{"compound": "K5Rb4Br9", "space_group": "I4/mmm, No. 139", "method": "DFT-PBE", "magnetic moment [μB per atom]": 0.00}